* Bi2Sb2SeTe5 [Pm], sheet, 1 layer: LDA (remark: doubtful) surface EA 4.5 eV
* AlVLi2O4 (100) surface [Pmmn, #59], 10.1 Å slab: PBEsol surface EA 2.4 eV